First-principles data

Q: What does DFT (r2SCAN) give for VFe3Co2 (space group C2/m)?
A: The net moment per formula unit is 10.48 μB.

Task: estimate the DFT-PBEsol result for FeCoB2 (space group P21/c) (remark: another spin order may be lower).
Answer: net moment per formula unit 0.97 μB